Simulation summary

Task: estimate the DFT (PBEsol) result for RbLaSe2 (R-3m).
Answer: lowest optical phonon at the zone centre (negative if imaginary) 66.36 cm⁻¹, mean linear thermal expansion coefficient at 300 K 16.07 10⁻⁶/K, mean Grüneisen parameter at 300 K 1.355, heat capacity at constant pressure at 300 K 99.40 J/(mol K) and entropy at 298.15 K 177.12 J/(mol K)

Task: estimate the PET-OMAD-S (machine-learned potential) result for InGa2SbAs2 (Cm, No. 8).
Answer: lowest optical phonon at the zone centre (negative if imaginary) 51.70 cm⁻¹, mean linear thermal expansion coefficient at 300 K 5.700 10⁻⁶/K, mean Grüneisen parameter at 300 K 0.621, heat capacity at constant pressure at 300 K 142.50 J/(mol K) and entropy at 298.15 K 227.88 J/(mol K)

Task: estimate the PET-OMAD-S (machine-learned potential) result for NbPd2 (Immm, No. 71).
Answer: lowest optical phonon at the zone centre (negative if imaginary) 129.5 cm⁻¹, mean linear thermal expansion coefficient at 300 K 10.63 10⁻⁶/K, mean Grüneisen parameter at 300 K 2.490, heat capacity at constant pressure at 300 K 72.96 J/(mol K) and entropy at 298.15 K 101.58 J/(mol K)

Q: What does r2SCAN meta-GGA give for W2IrNi (P4/mmm)?
A: The lowest optical phonon at the zone centre (negative if imaginary) is 110.5 cm⁻¹, the mean linear thermal expansion coefficient at 300 K is 6.843 10⁻⁶/K, the mean Grüneisen parameter at 300 K is 2.238, the heat capacity at constant pressure at 300 K is 98.92 J/(mol K) and the entropy at 298.15 K is 142.52 J/(mol K).

Task: estimate the PET-OMAD-S (machine-learned potential) result for HfSn3O8 (C2/m, No. 12).
Answer: lowest optical phonon at the zone centre (negative if imaginary) 67.15 cm⁻¹, mean linear thermal expansion coefficient at 300 K 3.956 10⁻⁶/K, mean Grüneisen parameter at 300 K 0.864, heat capacity at constant pressure at 300 K 229.8 J/(mol K) and entropy at 298.15 K 229.6 J/(mol K)

Q: What does r2SCAN meta-GGA give for NbPt (P4/mmm, No. 123)?
A: The lowest optical phonon at the zone centre (negative if imaginary) is 140.7 cm⁻¹, the mean linear thermal expansion coefficient at 300 K is 7.629 10⁻⁶/K, the thermal expansion coefficient across the c axis at 300 K is 8.372 10⁻⁶/K, the thermal expansion coefficient along the c axis at 300 K is 6.144 10⁻⁶/K, the mean Grüneisen parameter at 300 K is 2.298 and the heat capacity at constant pressure at 300 K is 49.08 J/(mol K).

Task: estimate the DFT (PBEsol) result for CGeSi4 (Imm2, No. 44).
Answer: lowest optical phonon at the zone centre (negative if imaginary) 100.7 cm⁻¹, mean linear thermal expansion coefficient at 300 K 1.964 10⁻⁶/K, mean Grüneisen parameter at 300 K 0.331, heat capacity at constant pressure at 300 K 117.90 J/(mol K) and entropy at 298.15 K 120.24 J/(mol K)

Task: estimate the r2SCAN meta-GGA result for In3P2As (Pmn21, No. 31).
Answer: lowest optical phonon at the zone centre (negative if imaginary) 45.22 cm⁻¹, mean linear thermal expansion coefficient at 300 K 4.632 10⁻⁶/K, mean Grüneisen parameter at 300 K 0.627, heat capacity at constant pressure at 300 K 138.24 J/(mol K) and entropy at 298.15 K 205.20 J/(mol K)

Task: estimate the DFT (PBEsol) result for MoAsP (C2/m, No. 12).
Answer: lowest optical phonon at the zone centre (negative if imaginary) 147.1 cm⁻¹, mean linear thermal expansion coefficient at 300 K 7.448 10⁻⁶/K, mean Grüneisen parameter at 300 K 1.548, heat capacity at constant pressure at 300 K 68.61 J/(mol K) and entropy at 298.15 K 76.65 J/(mol K)

Q: What does r2SCAN meta-GGA give for IrSbAs (P21/c)?
A: The lowest optical phonon at the zone centre (negative if imaginary) is 90.73 cm⁻¹, the mean linear thermal expansion coefficient at 300 K is 6.060 10⁻⁶/K, the mean Grüneisen parameter at 300 K is 1.400, the heat capacity at constant pressure at 300 K is 70.62 J/(mol K) and the entropy at 298.15 K is 93.42 J/(mol K).

Task: estimate the DFT (PBEsol) result for Au3VTe4 (P-43m, No. 215).
Answer: lowest optical phonon at the zone centre (negative if imaginary) 35.45 cm⁻¹, mean Grüneisen parameter at 300 K 0.427, heat capacity at constant pressure at 300 K 193.12 J/(mol K), entropy at 298.15 K 360.32 J/(mol K) and birefringence (extraordinary less ordinary index) 0.000

Q: What does r2SCAN meta-GGA give for Be4CdSSe4 (Imm2)?
A: The lowest optical phonon at the zone centre (negative if imaginary) is 64.14 cm⁻¹, the mean linear thermal expansion coefficient at 300 K is 6.876 10⁻⁶/K, the mean Grüneisen parameter at 300 K is 0.843, the heat capacity at constant pressure at 300 K is 207.6 J/(mol K) and the entropy at 298.15 K is 246.5 J/(mol K).

Task: estimate the DFT (PBEsol) result for ZrSeTe (F-43m).
Answer: lowest optical phonon at the zone centre (negative if imaginary) 57.39 cm⁻¹, mean linear thermal expansion coefficient at 300 K 13.12 10⁻⁶/K, mean Grüneisen parameter at 300 K 0.946, heat capacity at constant pressure at 300 K 72.87 J/(mol K) and entropy at 298.15 K 118.95 J/(mol K)

Q: What does r2SCAN meta-GGA give for Mg3SSe2 (Immm, No. 71)?
A: The lowest optical phonon at the zone centre (negative if imaginary) is 114.0 cm⁻¹, the mean linear thermal expansion coefficient at 300 K is 16.54 10⁻⁶/K, the mean Grüneisen parameter at 300 K is 1.780, the heat capacity at constant pressure at 300 K is 142.86 J/(mol K) and the entropy at 298.15 K is 181.68 J/(mol K).

Q: What does DFT (PBEsol) give for Cr3Si-type Nb3Pt?
A: The lowest optical phonon at the zone centre (negative if imaginary) is 67.74 cm⁻¹, the mean linear thermal expansion coefficient at 300 K is 6.348 10⁻⁶/K, the mean Grüneisen parameter at 300 K is 1.767, the heat capacity at constant pressure at 300 K is 99.32 J/(mol K) and the entropy at 298.15 K is 144.16 J/(mol K).

Q: What does PET-OMAD-S (machine-learned potential) give for LiCu2Si (Fm-3m, No. 225) (at 20 GPa)?
A: The lowest optical phonon at the zone centre (negative if imaginary) is 187.5 cm⁻¹, the mean linear thermal expansion coefficient at 300 K is 10.60 10⁻⁶/K, the mean Grüneisen parameter at 300 K is 1.861, the heat capacity at constant pressure at 300 K is 83.16 J/(mol K) and the entropy at 298.15 K is 88.84 J/(mol K).

Task: estimate the DFT (PBEsol) result for ordered Sc0.5Al0.5N (P3m1, No. 156).
Answer: lowest optical phonon at the zone centre (negative if imaginary) 208.8 cm⁻¹, mean linear thermal expansion coefficient at 300 K 3.366 10⁻⁶/K, mean Grüneisen parameter at 300 K 0.678, heat capacity at constant pressure at 300 K 34.56 J/(mol K) and entropy at 298.15 K 28.14 J/(mol K)

Task: estimate the r2SCAN meta-GGA result for ordered Ge0.25Si0.75 (Cmcm, No. 63).
Answer: lowest optical phonon at the zone centre (negative if imaginary) 79.70 cm⁻¹, mean linear thermal expansion coefficient at 300 K 3.492 10⁻⁶/K, mean Grüneisen parameter at 300 K 0.579, heat capacity at constant pressure at 300 K 20.60 J/(mol K) and entropy at 298.15 K 21.58 J/(mol K)

Task: estimate the PET-OMAD-S (machine-learned potential) result for Al2STe2 (Imm2, No. 44).
Answer: lowest optical phonon at the zone centre (negative if imaginary) 72.73 cm⁻¹, mean linear thermal expansion coefficient at 300 K 6.699 10⁻⁶/K, mean Grüneisen parameter at 300 K 0.343, heat capacity at constant pressure at 300 K 113.05 J/(mol K) and entropy at 298.15 K 171.30 J/(mol K)

Task: estimate the DFT (PBEsol) result for YB2C2 (I4/mcm, No. 140).
Answer: lowest optical phonon at the zone centre (negative if imaginary) 162.7 cm⁻¹, mean linear thermal expansion coefficient at 300 K 6.089 10⁻⁶/K, mean Grüneisen parameter at 300 K 1.225, heat capacity at constant pressure at 300 K 72.20 J/(mol K) and entropy at 298.15 K 61.60 J/(mol K)

Q: What does PET-OMAD-S (machine-learned potential) give for NbRhSb (F-43m)?
A: The lowest optical phonon at the zone centre (negative if imaginary) is 173.3 cm⁻¹, the mean linear thermal expansion coefficient at 300 K is 17.85 10⁻⁶/K, the mean Grüneisen parameter at 300 K is 3.526, the heat capacity at constant pressure at 300 K is 75.48 J/(mol K) and the entropy at 298.15 K is 109.62 J/(mol K).

Q: What does DFT (PBEsol) give for Hf2N (R-3m, No. 166)?
A: The lowest optical phonon at the zone centre (negative if imaginary) is 121.2 cm⁻¹, the mean linear thermal expansion coefficient at 300 K is 5.899 10⁻⁶/K, the mean Grüneisen parameter at 300 K is 1.351, the heat capacity at constant pressure at 300 K is 65.37 J/(mol K) and the entropy at 298.15 K is 84.87 J/(mol K).

Q: What does DFT (PBEsol) give for HfCd (P4/nmm)?
A: The lowest optical phonon at the zone centre (negative if imaginary) is 74.97 cm⁻¹, the mean linear thermal expansion coefficient at 300 K is 12.30 10⁻⁶/K, the mean Grüneisen parameter at 300 K is 1.749, the heat capacity at constant pressure at 300 K is 50.64 J/(mol K) and the entropy at 298.15 K is 87.72 J/(mol K).

Q: What does PET-OMAD-S (machine-learned potential) give for ordered Sr2Ge0.5Sn0.5 (R-3m, No. 166)?
A: The lowest optical phonon at the zone centre (negative if imaginary) is 58.11 cm⁻¹, the mean linear thermal expansion coefficient at 300 K is 9.196 10⁻⁶/K, the mean Grüneisen parameter at 300 K is 0.666, the heat capacity at constant pressure at 300 K is 73.92 J/(mol K) and the entropy at 298.15 K is 140.28 J/(mol K).